Crystal, Symmetry, Functional, Result
Ca2ZnP2, I4/mmm, PET-OMAD-S (machine-learned potential), volume of the unit cell (Z = 2) 250.4 Å³; volume per atom 25.04 Å³
Mg₅In, P4/mmm, PBEsol, volume of the unit cell 135.9 Å³; number of atoms in the cell 6
CdMg, P3m1, PBE, volume of the unit cell 133.8 Å³; number of formula units Z 3
Pt, Fm-3m, vdW-DF2, volume of the unit cell (4 atoms) 70.03 Å³
molybdenum (Mo), Im3̄m, MS2, volume of the unit cell (2 atoms) 31.13 Å³
Zn7Ge(SH)8Cl8, P1, r²SCAN, volume of the unit cell 667.2 Å³; number of formula units Z 1; volume per atom 20.85 Å³
AlCu₄Mg₃, I4/mmm, PET-MAD-S 1.6 (machine-learned potential), volume of the unit cell (16 atoms) 231.3 Å³
SnCeMg, I4/mmm, PBEsol, volume of the unit cell 315.3 Å³; number of atoms in the cell 12
Mo₆Gd₃LaO₂₄, P1, r²SCAN, volume of the unit cell 480.4 Å³; number of atoms in the cell 34; volume per atom 14.13 Å³
Fe₃P₂O₈Cl₃, P1̄, r2SCAN+U, volume of the unit cell (Z = 2) 687.4 Å³; volume per atom 21.48 Å³
HfCoGe2Si2, R3m, PBE, volume of the unit cell (hexagonal axes) 295.3 Å³; number of atoms in the cell 18
NiAs-type PtSb, P63/mmc, r²SCAN, volume of the unit cell 83.51 Å³; number of formula units Z 2
NaLuO2, R-3m, r²SCAN, "volume of the unit cell (hexagonal axes, Z = 3) 156.6 Å³"
Ru₂TeS₃, R3, r2SCAN+rVV10, volume of the unit cell (hexagonal axes) 1197 Å³; number of formula units Z 12
YLa₂CaTe₄, P2/m, r2SCAN+rVV10, volume of the unit cell 255.0 Å³; number of atoms in the cell 8
Zn₂GeTe₄, I4̄, HSE06, volume of the unit cell 426.2 Å³; number of atoms in the cell 14; volume per atom 30.45 Å³